We ran r²SCAN+U on NiGeSbO6 [P-31c] and found that its energy above the hull (EAH) is 171 meV/atom, its calculated density is 6.10 g/cm³ and its formation energy with SOC is -1.421 eV per atom.

When ZnScRhO4 [Imma] is calculated with r²SCAN, the energy above the hull (EAH) is 5 meV/atom, the cohesive energy Ec is 5.36 eV per atom and the calculated density is 5.81 g/cm³.

We ran r²SCAN on NaCuAlF6 [P-31c] and found that its energy above the hull (EAH) is 25 meV/atom, its cohesive energy Ec is 4.53 eV per atom and its calculated density is 3.51 g/cm³.

When Al2S3 [Cc] is calculated with r²SCAN, the energy above the hull (EAH) is 0.0 meV/atom, the cohesive energy Ec is 4.45 eV per atom and the calculated density is 2.28 g/cm³. Measurements on Al2S3 (P61) find a cohesive energy of 4.59 eV per atom (heats of formation). Measurements on Al2S3 (β, P63mc) find a density of 2.47 g/cm³.

When NaAgGa2Cl8 [P-3] is calculated with r²SCAN+rVV10, the energy above the hull (EAH) is 50 meV/atom, the cohesive energy Ec is 3.12 eV per atom and the calculated density is 2.96 g/cm³.

When Pb3Bi2Se2S4 [R-3m] is calculated with r²SCAN+rVV10, the energy above the hull (EAH) is 5 meV/atom, the cohesive energy Ec is 3.49 eV per atom, the calculated density is 7.40 g/cm³ and the formation energy with SOC is -0.455 eV per atom.

We ran r²SCAN+rVV10 on In3HfI7 [Cm] and found that its energy above the hull (EAH) is 66 meV/atom, its cohesive energy Ec is 2.96 eV per atom, its calculated density is 5.15 g/cm³ and its formation energy with SOC is -0.686 eV per atom.

When Tl2SnS2 [P2_1/c] is calculated with r²SCAN+rVV10, the energy above the hull (EAH) is 28 meV/atom, the cohesive energy Ec is 3.30 eV per atom, the calculated density is 7.09 g/cm³ and the formation energy with SOC is -0.386 eV per atom.